Formula & Space group & Functional & Result \\
\hline
TaW8 & I4/mmm & r²SCAN & reflectance (450 nm) 51 %; reflectance (550 nm) 54 %; reflectance (633 nm) 57 %; reflectance (650 nm) 57 % \\
Na$_2$LiMoF$_6$ & #225 & LDA (VWN) & net moment 0.30 μB/atom \\